Simulation summary

According to DD-r2SCANH with spin-orbit coupling, CsClF2 in R-3m has a computed energy band gap of 8.5 eV.